| Compound | Space group | Theory | Remark | Result |
|---|---|---|---|---|
| orthorhombic CoNi$_2$H$_2$ | Immm | r2SCAN meta-GGA | - | magnetic moment 0.00 μB per formula unit |
| MnRu16Si15 | Fm-3m | r2SCAN meta-GGA | the magnetic order is undecided | magnetic moment 4.37 μB per formula unit |
| orthorhombic In$_2$CuMnS$_4$ | Amm2 | HSE06 hybrid DFT | another spin order may be lower | total magnetic moment 4.31 μB/formula unit |
| tetragonal Co$_3$Ga | I4/mmm | DFT-LDA | - | total magnetic moment 3.43 μB/formula unit |
| monoclinic AgPb$_3$O$_6$ | C2/m | r2SCAN meta-GGA | - | total spin moment 0.00 μB per formula unit |
| monoclinic FrCu$_2$Cl$_6$ | C2/m | r2SCAN+rVV10 | - | net magnetic moment 0.00 μB per formula unit |
| cubic HfZrIrCo | F-43m | r2SCAN meta-GGA | not the ground state | magnetic moment 1.78 μB/formula unit |
| monoclinic LaUO$_4$ | C2/c | GGA-PBE | - | total magnetic moment per formula unit 1.00 μB |
| Pd7Zn | Fm-3m | r2SCAN meta-GGA | the magnetic order is undecided | magnetic moment 1.14 μB per formula unit |
| cubic MgNiSc$_4$O$_8$ | F-43m | GGA-PBEsol | doubtful; another spin order may be lower | total magnetic moment per formula unit 2.00 μB |
| tetragonal MnF$_4$ (manganese(IV) fluoride) | I4$_1$md | r2SCAN+U | - | total spin moment per formula unit 3.0 μB |
| triclinic AgCdScI$_6$ | P1 | r2SCAN+rVV10 | - | total spin moment per formula unit 0.00 μB |
| CsUZrTe5 | Pmma | r2SCAN meta-GGA | doubtful; other calculations of this phase find no net moment | net magnetic moment 2.05 μB/formula unit |
| monoclinic Cu$_{32}$Cd$_{15}$PtO$_{64}$ | C2 | r2SCAN+U | the magnetic order is undecided | net magnetic moment 0.00 μB/formula unit |
| Ni2TbB2C | #139 | DFT-LDA | other calculations of this phase find no net moment | net magnetic moment 5.78 μB/formula unit |
| monoclinic ZnZrNb$_2$O$_8$ | C2/c | r2SCAN meta-GGA | - | net moment per formula unit 0.00 μB |